First-principles data

Crystal; Space group; System; Functional; Remark; Result
RuBaGe (001); P4/nmm; outermost layer Ba, subsurface Ge; r²SCAN+rVV10; -; work function φ 2.32 eV
BaO(100) [Fm-3m]/PbTi3O7(001) [P2_1/m] heterointerface; -; -; r²SCAN+rVV10 with HSE06 band edges; -; "E_v(BaO) - E_v(PbTi3O7) 0.312 eV; E_c(BaO) - E_c(PbTi3O7) 0.252 eV"
ZnNiBe6 (11-20); R-3m; film 7.3 angstroms in thickness; r²SCAN+rVV10; -; DOS near E_F (about ±0.2 eV) 0.254 states/eV per atom
Si3N4 glass; -; Na_Si defect, mean of the individual site values; HSE06; "this method missed its lab check in oxides; a learned potential made the glass; only 1 of 6 sites gave a value"; "E_t − E_V, vertical transition -2 → -1 0.68 eV; -2 → -1 charge transition level below the conduction band bottom, atoms fixed in the relaxed structure of charge state -2 3.76 eV"
RuTi3; Fm-3m; -; HSE06; doubtful: it includes the strain energy of another functional's geometry; formation energy per atom -0.46 eV/atom
LaH6P3O6; P-1; holes; HSE06 + SOC; -; "maximum S²σ/τ at 300 K 5.7 ×10¹⁰ W/(m K² s); maximum S²σ/τ at 600 K 7.9 ×10¹⁰ W/(m K² s); maximum S²σ/τ at 900 K 7.8 ×10¹⁰ W/(m K² s)"
monoclinic Cu2GeS3; Cc; -; r²SCAN; -; "hole Fröhlich coupling constant 0.24; Fröhlich coupling constant α_e 0.11"
BaTe3; P-42_1m; -; r²SCAN+rVV10; -; "average on-site force constant of Ba 43 N/m; average on-site force constant of Te 74 N/m"
Sr3GeO5; P4/ncc; -; r²SCAN; -; "energy above the hull (EAH) 6 meV/atom; cohesive energy 5.40 eV/atom; mass density 4.96 g/cc"
V3LaO9; P2_1/m; Va_O defect, 2e site at (0.07, 0.25, 0.35), most favorable growth conditions for the defect; r²SCAN with HSE06 band edges; further charges may be stable; formation energy (E_F = E_g/2) 0.90 eV
L12 AuCu3; Pm-3m; at 300 kelvin; r²SCAN; -; "phonon frequency at which cumulative κ_lat reaches 50% of the total 57 cm-1; phonon frequency at which cumulative κ_lat reaches 90% of the total 132 cm-1"
ordered Rb0.5Li0.5YO2; Cmcm; -; r²SCAN; -; "energy above the hull (EAH) 0.0 meV/atom; cohesive energy 5.81 eV/atom; mass density 4.76 g/cc"
IrSI; Pmmn; -; r²SCAN+rVV10; -; "m*_e (∥ layers) 0.27 m_0; electron density-of-states effective mass 3.1 m_0; CB effective density of states at 300 K 1.4e+20 cm^-3; spacing of the two lowest CBs 0.00 eV; effective mass (holes) 0.23 m_0; hole effective mass parallel to the layers 0.17 m_0"
InGeMoO6; P42nm; -; r²SCAN+U; -; "effective mass of conduction electrons within the a–b plane 1.7 m_0; electron effective mass along c 31 m_0"
GeIr2O7; P2_1/c; -; r²SCAN+rVV10; -; "maximum local magnetic moment 0.28 Bohr magnetons; magnetization 0.00 T; Fermi-level spin polarization magnitude 0.00 %; lowest energy among non-FM spin configurations, referenced to FM -11 meV per magnetic atom"
AlMo2; P-3m1; -; r²SCAN; -; "reflectivity (450 nm) 60 %; reflectivity (550 nm) 55 %; reflectivity (633 nm) 51 %; reflectivity (650 nm) 51 %"
PuRb3O4; P2/c; -; r²SCAN+U; -; site-resolved magnetic moment (Pu) 2.79 Bohr magnetons
Bi2InO4F; C2/m; -; PBEsol; -; incompressibility 104 GPa
mückeite (NiCuBiS3); -; -; r²SCAN; -; calculated electronic band gap 0.45 eV
C9H7FeO4; P-1; -; HSE06; -; calculated electronic band gap 3.16 eV
C3H4BrCdN3S; P21/c; -; r²SCAN+rVV10; -; mass density 2.89 g/cc
MnAsS4; -; sheet; r²SCAN; -; "unit-cell parameter a 3.398 Å; b-axis lattice constant 5.950 Å; vertical distance between the top and bottom atoms 2.720 Å"
CuAu(101) on ZrO2(100) (polar orthorhombic hafnia structure); -; -; r²SCAN+rVV10 with HSE06 band edges; -; Schottky barrier Φ_n 1.47 eV
V3Fe5; Cmmm; -; r²SCAN + SOC; -; spin magnetization 0.82 T
VPt3/ZnO(000-1) contact; -; -; r²SCAN; -; energy per unit interface area 1.19 J m⁻²
Rh2PrGe2; I4/mmm; -; r²SCAN; -; "unscreened free-electron (Drude) plasma energy 4.10 eV; lowest of the three principal unscreened plasma energies 3.37 eV; lowest bulk plasmon energy 14.38 eV; localised surface plasmon Q factor (−ε_1/ε_2) for 633 nm light 0.01; solar absorptivity of the opaque material 45 %; visible light transmittance of a 10 nm film 33 %"
ordered Hg0.5Cd0.25Zn0.25S; I-42m; -; r²SCAN; -; "electron density-of-states effective mass 0.10 m_0; CB effective density of states at 300 K 7.9e+17 cm^-3; spacing of the two lowest CBs 3.00 eV; effective mass (holes) 0.72 m_0; hole DOS mass m_dh 1.3 m_0; effective density of states for holes at T = 300 K 3.9e+19 cm^-3"
Bi4PbSrO8; Cm; -; rev-vdW-DF2; -; volume per atom 18.1 Å3/atom
PbSi5; Fmm2; 1 GPa; PET-OMat-S (machine-learned potential); -; volume per atom 24.3 Å3/atom
hexagonal Ta2N (21-31); P-31m; -; r²SCAN; -; surface energy γ 2.82 J m⁻²
AgPdLu2; P4/mmm; [110] axis strained uniaxially by +1%; PBEsol; -; lowest Γ-point phonon frequency excluding acoustic modes (imaginary reported as negative) 67.51 cm-1
Ge2TeSe; Pm; As on Ge's site, site 1b at 0.46 0.5 0.47, in the growth that favours it most; r²SCAN+rVV10 with HSE06 band edges; further charges may be stable; "formation energy at the VBM for charge state +1 0.64 eV; formation energy at the VBM for charge state -1 0.98 eV"